Crystal, Method, Remark, Form. energy [eV/atom]
amorphous S50.4Se19.6As19Ge11, r2SCAN+D3, a learned potential made the glass, -0.105
"amorphous SiO2–La2O3–Ta2O5 (76.5 mol% SiO2, 18.5 mol% La2O3, 4.9 mol% Ta2O5)", r²SCAN, a learned potential made the glass, -3.173
"amorphous Al2O3–Ta2O5–SiO2 (66 mol% Al2O3, 22.6 mol% Ta2O5, 11.3 mol% SiO2)", r²SCAN, a learned potential made the glass, -3.062